First-principles data

r2SCAN+rVV10 predicts that UOAt (P4/nmm) has a ΔE_f of -2.4 eV per atom.